Simulation summary

Ba4Pt2Ga3 (C2/m) was studied in r²SCAN, where its absorption of a small sphere in water (400 to 700 nm) equals 26 μm²/μm³ and its absorption of a small sphere in water (700 to 1350 nm) equals 6.6 μm²/μm³.

MgRhCu2 (P4/mmm) was studied in r²SCAN, where its absorption of a small sphere in water (400 to 700 nm) equals 18 μm²/μm³ and its absorption of a small sphere in water (700 to 1350 nm) equals 6.0 μm²/μm³.

Within r²SCAN, HfRhGa (P-62m) is found to have an absorption of a small sphere in water (400 to 700 nm) of 9.1 μm²/μm³ and an absorption of a small sphere in water (700 to 1350 nm) of 6.2 μm²/μm³.

Within r²SCAN, ScZr2Zn2 (Cmcm) is found to have an absorption of a small sphere in water (400 to 700 nm) of 14 μm²/μm³ and an absorption of a small sphere in water (700 to 1350 nm) of 4.5 μm²/μm³.

Within r²SCAN, full-Heusler ScCo2Ge is found to have an absorption of a small sphere in water (400 to 700 nm) of 12 μm²/μm³ and an absorption of a small sphere in water (700 to 1350 nm) of 5.5 μm²/μm³.

Within r²SCAN, Ca7Sn3O2 (Cmmm) is found to have an absorption of a small sphere in water (400 to 700 nm) of 17 μm²/μm³ and an absorption of a small sphere in water (700 to 1350 nm) of 5.7 μm²/μm³.

MgZrCuZn (F-43m) was studied in r²SCAN, where its absorption of a small sphere in water (400 to 700 nm) equals 20 μm²/μm³ and its absorption of a small sphere in water (700 to 1350 nm) equals 5.6 μm²/μm³.

Within r²SCAN, LaIr2GaSn (P4/nmm) is found to have an absorption of a small sphere in water (400 to 700 nm) of 16 μm²/μm³ and an absorption of a small sphere in water (700 to 1350 nm) of 5.6 μm²/μm³.

Within r²SCAN, Mg2Ir2PdZn5 (P4/mbm) is found to have an absorption of a small sphere in water (400 to 700 nm) of 22 μm²/μm³ and an absorption of a small sphere in water (700 to 1350 nm) of 5.5 μm²/μm³.

PuNiIr (Imma) was studied in r²SCAN, where its absorption of a small sphere in water (400 to 700 nm) equals 13 μm²/μm³ and its absorption of a small sphere in water (700 to 1350 nm) equals 3.3 μm²/μm³.

La2Au3Zn4In (P-4m2) was studied in r²SCAN, where its absorption of a small sphere in water (400 to 700 nm) equals 24 μm²/μm³ and its absorption of a small sphere in water (700 to 1350 nm) equals 5.0 μm²/μm³.

Within r²SCAN, Ta4Mo3Rh (Pmmm) is found to have an absorption of a small sphere in water (400 to 700 nm) of 11 μm²/μm³ and an absorption of a small sphere in water (700 to 1350 nm) of 3.6 μm²/μm³.

FeCo5 (Cmmm) was studied in r²SCAN, where its absorption of a small sphere in water (400 to 700 nm) equals 15 μm²/μm³ and its absorption of a small sphere in water (700 to 1350 nm) equals 5.0 μm²/μm³.

Within r²SCAN, YCoCuGe2 (I-4m2) is found to have an absorption of a small sphere in water (400 to 700 nm) of 16 μm²/μm³ and an absorption of a small sphere in water (700 to 1350 nm) of 6.0 μm²/μm³.

SrAu3Sn2 (C2/m) was studied in r²SCAN, where its absorption of a small sphere in water (400 to 700 nm) equals 15 μm²/μm³ and its absorption of a small sphere in water (700 to 1350 nm) equals 4.2 μm²/μm³.

La2RhPt7P (Amm2) was studied in r²SCAN, where its absorption of a small sphere in water (400 to 700 nm) equals 15 μm²/μm³ and its absorption of a small sphere in water (700 to 1350 nm) equals 3.9 μm²/μm³.

Within r²SCAN, UCu4Au (F-43m) is found to have an absorption of a small sphere in water (400 to 700 nm) of 12 μm²/μm³ and an absorption of a small sphere in water (700 to 1350 nm) of 7.1 μm²/μm³.

Within r²SCAN, CsCl-type CaTl (Pm-3m) is found to have an absorption of a small sphere in water (400 to 700 nm) of 32 μm²/μm³ and an absorption of a small sphere in water (700 to 1350 nm) of 3.3 μm²/μm³.

Sr2Pt3CuAl4 (P-4m2) was studied in r²SCAN, where its absorption of a small sphere in water (400 to 700 nm) equals 31 μm²/μm³ and its absorption of a small sphere in water (700 to 1350 nm) equals 4.3 μm²/μm³.

ZrPd (Pmma) was studied in r²SCAN, where its absorption of a small sphere in water (400 to 700 nm) equals 21 μm²/μm³ and its absorption of a small sphere in water (700 to 1350 nm) equals 5.0 μm²/μm³.

Y4RhSb (P21/m) was studied in r²SCAN, where its absorption of a small sphere in water (400 to 700 nm) equals 17 μm²/μm³ and its absorption of a small sphere in water (700 to 1350 nm) equals 7.3 μm²/μm³.

Within r²SCAN, Pd3Cu2Au4 (C2/m) is found to have an absorption of a small sphere in water (400 to 700 nm) of 21 μm²/μm³ and an absorption of a small sphere in water (700 to 1350 nm) of 5.3 μm²/μm³.

Within r²SCAN, CrSb2 (Pnnm) is found to have an absorption of a small sphere in water (400 to 700 nm) of 9.3 μm²/μm³ and an absorption of a small sphere in water (700 to 1350 nm) of 2.6 μm²/μm³.

Within r²SCAN, SrRhO2 (Cmcm) is found to have an absorption of a small sphere in water (400 to 700 nm) of 13 μm²/μm³ and an absorption of a small sphere in water (700 to 1350 nm) of 5.1 μm²/μm³.

Within r²SCAN, Ru4GaAl3 (Pmmm) is found to have an absorption of a small sphere in water (400 to 700 nm) of 27 μm²/μm³ and an absorption of a small sphere in water (700 to 1350 nm) of 2.4 μm²/μm³.

Within r²SCAN, Mg3Bi (Pm-3m) is found to have an absorption of a small sphere in water (400 to 700 nm) of 13 μm²/μm³ and an absorption of a small sphere in water (700 to 1350 nm) of 4.0 μm²/μm³.

AuZn2 (Cmcm) was studied in r²SCAN, where its absorption of a small sphere in water (400 to 700 nm) equals 12 μm²/μm³ and its absorption of a small sphere in water (700 to 1350 nm) equals 2.8 μm²/μm³.

Within r²SCAN, Ir3Cu (R-3m) is found to have an absorption of a small sphere in water (400 to 700 nm) of 9.6 μm²/μm³ and an absorption of a small sphere in water (700 to 1350 nm) of 1.8 μm²/μm³.

Sr2RhIrIn4 (Amm2) was studied in r²SCAN, where its absorption of a small sphere in water (400 to 700 nm) equals 22 μm²/μm³ and its absorption of a small sphere in water (700 to 1350 nm) equals 6.2 μm²/μm³.

BaZr2S4 (Cmcm) was studied in r²SCAN, where its absorption of a small sphere in water (400 to 700 nm) equals 12 μm²/μm³ and its absorption of a small sphere in water (700 to 1350 nm) equals 11 μm²/μm³.

Within r²SCAN, ordered ZrCuGe0.5Si0.5As (P-4m2) is found to have an absorption of a small sphere in water (400 to 700 nm) of 12 μm²/μm³ and an absorption of a small sphere in water (700 to 1350 nm) of 5.0 μm²/μm³.

Within r²SCAN, VMn2Fe (F-43m) is found to have an absorption of a small sphere in water (400 to 700 nm) of 13 μm²/μm³ and an absorption of a small sphere in water (700 to 1350 nm) of 7.7 μm²/μm³.